Computed values

r2SCAN gives ordered Hf0.2Zr0.8N (I4/m, #87) a volumetric mass density of 8.51 g/cm3, a decomposition energy (negative if stable) of 30 meV/atom, a cohesive energy Ec of 7.24 eV/atom and a DOS(EF) of 0.32 per eV per atom.
r2SCAN gives Au5Zn4 (Immm, #71) a volume of 16.0 Å^3/atom.
LDA gives TaRhCu4 (F-43m, #216) a volume of 12.1 Å^3/atom.
r2SCAN gives AgCuHgGeS4 (I-4, #82) (carriers: holes, per-atom: 0.05) a r2SCAN Tc for p-type doping of 0.05 holes per atom of 0.0 K, an anisotropic Tc at a doping of 0.05 holes per atom (r2SCAN) of 0.0 K, a r2SCAN λep at a hole doping of 0.05 h⁺/atom of 0.224 and a logarithmic average frequency of the Eliashberg function α²F(ω) from r2SCAN with 0.05 doped holes per atom of 10.4 meV.
r2SCAN predicts that Nb14PdPt (Cmmm) has a ρλ product along the least favorable axis of 13.9 ×10⁻¹⁶ Ω m².
PBEsol predicts that Nb4ZnAlC2 (P-6m2, #187) has an E_f of -0.51 eV/atom.
r2SCAN+U predicts that Ba2Cu2NiF12 (P-1, #2) has a number of electrons in occupied 5p states per Ba atom of 6.0, a band center ε_5p − E_VBM of occupied Ba states of -9.73 eV, a number of electrons in occupied 3d states per Cu atom of 8.7, a band center ε_3d − E_VBM of occupied Cu states of -5.72 eV, a number of electrons in occupied 3d states per Ni atom of 8.1 and a band center ε_3d − E_VBM of occupied Ni states of -1.96 eV.
MACE-MPA-0 (machine-learned potential) predicts that Cu2ZnPbTe4 (Aem2) has a lowest zone-center optical phonon frequency (negative if imaginary) of 25.28 cm⁻¹.
r2SCAN predicts that Sr2ZrHfO6 (P2_1/c, #14) has a theoretical Eg of 4.48 eV.
r2SCAN+U predicts that BaSrFeO4 (Cmcm, #63) has a zz component of the Ba electric-field-gradient tensor in its principal axis system of 1.50 ×10²¹ V/m², an EFG asymmetry (Ba) of 0.82, an unsigned quadrupole coupling constant (QCC) of Ba of 8.55 MHz, a position of the highest-frequency peak in the barium NQR spectrum of 4.73 MHz, a zz component of the Sr electric-field-gradient tensor in its principal axis system of -0.82 ×10²¹ V/m² and an EFG asymmetry (Sr) of 0.95.
r2SCAN + SOC predicts that Heusler Co2ZrAl has a magnetocrystalline anisotropy constant of -0.93 MJ/m³ and an E_MAE of -0.16 meV per magnetic atom.
r2SCAN+rVV10 predicts that Cu2Sb2Se5 (C2/m) has an occupied Se 4p band center relative to the Fermi level of -2.92 eV.
r2SCAN predicts that the magnesium indium sulfide(211) surface (Fd-3m, #227) (terminated by half a layer of In2S4 over S) has a surface energy of 0.63 J/m².
r2SCAN gives RbZr2(AsO4)3 (R-3c, #167) a bulk modulus divided by modulus of rigidity of 2.60, a longitudinal sound velocity vL of 6.31 km/s, a transverse wave speed cT of 3.18 km/s, a mean sound velocity vm of 3.57 km/s, a ΘD of 417 K and a minimum lattice thermal conductivity κ_min of 1.1 W m⁻¹ K⁻¹.
OFR2 predicts that the LaAu6(100) surface (C2/c, #15) (d_slab = 7.7 Å) (remark: doubtful: it includes the strain energy of another functional's geometry) has a surface energy of 1.02 J/m².
r2SCAN gives Rb2KMg2H7 (I4/mmm) a Mg–H nearest-neighbor distance of 1.98 Å, a K–H nearest-neighbor distance of 2.84 Å and a Rb–H nearest-neighbor distance of 2.89 Å.